Calculated properties

Sr2CuCl6 in P21/c by r²SCAN + SOC => orbital moments (spins along [0.41 0 1], Cu) 0.019 μB, orbital moments (spins along [1 0 0.21], Cu) 0.042 μB
Ti3V2As3 in P63/mcm by r²SCAN + SOC => orbital moments (spins along c, Ti) -0.001 μB, orbital moments (spins along a, Ti) -0.007 μB
CrPd4CuGa2 in P4/mmm by r²SCAN + SOC => orbital moments (spins along c, Pd) 0.006 μB, orbital moments (spins along c, Cu) 0.003 μB, orbital moments (spins along a, Pd) 0.005 μB, orbital moments (spins along a, Cu) 0.004 μB
InCr2Se4 in Fd-3m by r²SCAN + SOC => orbital moments (spins along a, Cr) -0.009 μB, orbital moments (spins along a, Se) 0.003 μB
CrV3O8 in Cm by r²SCAN + SOC => orbital moments (spins along b, Cr) -0.028 μB, orbital moments (spins along [0.57 0 1], Cr) -0.026 μB
MnCoPdAl in F-43m by r²SCAN + SOC => orbital moments (spins along a, Mn) 0.009 μB, orbital moments (spins along a, Co) 0.038 μB, orbital moments (spins along a, Pd) 0.015 μB
Ag2CrTi2S6 in C2/m by r²SCAN + SOC => orbital moments (spins along b, Cr) -0.020 μB, orbital moments (spins along b, Ti) -0.008 μB, orbital moments (spins along [1 0 0.47], Cr) -0.022 μB, orbital moments (spins along [1 0 0.47], Ti) -0.006 μB
ZrMnNi4 in F-43m by r²SCAN + SOC => orbital moments (spins along a, Zr) -0.005 μB, orbital moments (spins along a, Mn) 0.007 μB, orbital moments (spins along a, Ni) 0.023 μB
CrMn2Ir5 in Pbam by r²SCAN + SOC => orbital moments (spins along a, Cr) 0.066 μB, orbital moments (spins along a, Mn) 0.072 μB, orbital moments (spins along c, Cr) 0.071 μB, orbital moments (spins along c, Mn) 0.083 μB
Sr3CaMn2O5S2 in I-4m2 by r²SCAN + SOC => orbital moments (spins along c, Mn) -0.025 μB
La6FeAs2 in P-62m by r²SCAN + SOC => orbital moments (spins along c, Fe) 0.049 μB
Tl2NiBr5 in I4mm by r²SCAN + SOC => orbital moments (spins along c, Ni) 0.035 μB, orbital moments (spins along a, Ni) 0.054 μB
CrRh4Ir in Cmmm by r²SCAN + SOC => orbital moments (spins along b, Cr) 0.044 μB
Hf6VBi2 in P-62m by r²SCAN + SOC => orbital moments (spins along b, V) -0.055 μB, orbital moments (spins along c, V) -0.044 μB
ThCr2Si2-type SrCo2P2 in I4/mmm by r²SCAN + SOC => orbital moments (spins along c, Co) 0.007 μB
GdCrO4 in I4122 by r²SCAN + SOC => orbital moments (spins along c, Cr) -0.015 μB, orbital moments (spins along a, Cr) -0.016 μB